Calculated properties

Cu2 In2 Ni1 Pd1 in P-6m2 | PBE | unit cell volume 94.70 Å³ | number of atoms in the cell 6 | volume per atom 15.78 Å³
K4 Na4 O1 S1 Se2 in I4mm | HSE06 | unit cell volume 621.0 Å³ | number of atoms in the cell 24
α-NaHg | PET-OMat-S (machine-learned potential) | unit cell volume 424.9 Å³ | number of formula units Z 8 | volume per atom 26.56 Å³
Hg1 S4 Se1 Zn4 in R3m | PBEsol | unit cell volume (hexagonal axes) 626.3 Å³ | number of formula units Z 3
Ag1 In4 Pt2 in R-3m | r²SCAN | unit cell volume (hexagonal axes) 462.6 Å³ | number of formula units Z 3
Al3 Ga1 Mg1 O12 Zn5 in Cm | PBE | unit cell volume 484.8 Å³ | number of atoms in the cell 44
Te in Pm-3m | PBE | unit cell volume (1 atom) 32.80 Å³
Be4 S5 Zn1 in P3m1 | HSE06 | unit cell volume (10 atoms) 153.7 Å³
Cs4TeS in P4/mmm | r2SCAN+rVV10 | unit cell volume 302.8 Å³ | number of atoms in the cell 6
defect chalcopyrite ZnGa2S4 | r²SCAN | unit cell volume 293.4 Å³ | number of atoms in the cell 14
Ba4 Ga5 Li1 Se12 in P-421c | LAK | unit cell volume (Z = 2) 1283 Å³
Ba2 Bi1 O6 Sc1 in Fm-3m | r2SCAN+rVV10 | unit cell volume (40 atoms) 584.0 Å³
Hf3ZrN in Pm-3m | LDA | unit cell volume 86.67 Å³ | number of atoms in the cell 5
Co1 Fe2 Pt8 in C2/m | EAM (force field) | unit cell volume 304.0 Å³ | number of atoms in the cell 22
Si6 Ti6 V3 W1 in P312 | r²SCAN | unit cell volume (16 atoms) 231.5 Å³ | volume per atom 14.47 Å³
Ag4 Na1 in P21/m | r²SCAN | unit cell volume (10 atoms) 213.6 Å³ | volume per atom 21.36 Å³
Ru3 Ti4 in R-3 | PBEsol | unit cell volume (hexagonal axes, Z = 6) 603.0 Å³ | volume per atom 14.36 Å³
Bi1 Ge2 S5 Sb1 in R3m | rVV10 | unit cell volume (hexagonal axes) 663.4 Å³ | number of atoms in the cell 27
ScTi4Mg5 in P4/mmm | PET-OMat-S (machine-learned potential) | unit cell volume (10 atoms) 200.0 Å³
Cl6 Ge2 Pb1 in C2/m | r²SCAN | unit cell volume (18 atoms) 624.5 Å³ | volume per atom 34.70 Å³
BaMg2O3 in Immm | r2SCAN+rVV10 | unit cell volume 157.2 Å³ | number of formula units Z 2
ScCuSi in P-62m | vdW-DF2 | unit cell volume (Z = 3) 149.5 Å³
N2 Ti1 W1 in Pmm2 | PBEsol | unit cell volume 38.81 Å³ | number of atoms in the cell 4 | volume per atom 9.702 Å³
Cl1 Gd1 Te1 in P4/nmm | r²SCAN | unit cell volume (6 atoms) 156.6 Å³
Br4 In1 K3 in I4/mmm | LDA | unit cell volume 511.6 Å³ | number of formula units Z 2 | volume per atom 31.97 Å³
C1 Ga1 Li1 in F-43m | rev-vdW-DF2 | unit cell volume (Z = 4) 123.9 Å³
O6 Pb1 Sr1 Ti2 in Fm-3m | PBEsol | unit cell volume 479.8 Å³ | number of atoms in the cell 40
Au3 Cu1 Zr2 in P4mm | PET-OMat-S (machine-learned potential) | unit cell volume 109.6 Å³ | number of formula units Z 1
B6 Ta1 V2 in P6/mmm | r²SCAN | unit cell volume (9 atoms) 74.52 Å³
F2 N1 Nb1 in P3121 | PBEsol | unit cell volume (Z = 3) 190.3 Å³
Rb2Zn2PAs in P-6m2 | vdW-DF3-opt1 | unit cell volume (6 atoms) 158.9 Å³ | volume per atom 26.48 Å³
TiAu2 in I4/mmm | PBEsol | unit cell volume 98.67 Å³ | number of formula units Z 2